DFT results

Crystal	Functional	Remark	High-frequency dielectric constant	Static dielectric constant
a-SiBON (38.4 at.% Si, 4.3 at.% B, 5.7 at.% O and 51.6 at.% N)	r2SCAN+rVV10	a learned potential made the glass	3.91	7.75
a-YSiON (36 at.% Y, 7.4 at.% Si, 32.3 at.% O and 24.3 at.% N)	r2SCAN+rVV10	a learned potential made the glass	4.78	19.2
a-ITO (Sn:In = 76:24)	r2SCAN+rVV10	a learned potential made the glass	4.46	16.2
amorphous B39N27H23Si11 at 2.801 g/cm³	r2SCAN+rVV10	a learned potential made the glass; the glass is under strong stress	6.97	11.8
amorphous silicon barium oxide (Si$_{0.95}$Ba$_{0.05}$O$_{1.95}$)	r2SCAN+rVV10	a learned potential made the glass	2.26	4.54
a-SiYON (29.6 at.% Si, 11.5 at.% Y, 23.5 at.% O and 35.3 at.% N)	r2SCAN+rVV10	a learned potential made the glass	3.81	11.0
amorphous tin magnesium gallium oxide (Sn$_{0.76}$Mg$_{0.19}$Ga$_{0.05}$O$_{1.785}$)	r2SCAN+rVV10	a learned potential made the glass	4.05	14.1
a-ZTO (Zn:Sn = 57:43)	r2SCAN+rVV10	a learned potential made the glass	4.32	15.9